First-principles data

According to r²SCAN+rVV10, PaSnCl6 in #148 has a magnetic moment per formula unit of 1.00 μB.
According to DFT (PBEsol), W5As4 in I4/m has a magnetic moment per formula unit of 0.00 μB.
According to r²SCAN+rVV10, ZnSe9 in #5 has a magnetic moment per formula unit of 0.00 μB.
At the DFT (r2SCAN) level, Li2HgSiTe4 in #121 shows a magnetic moment per formula unit of 0.00 μB.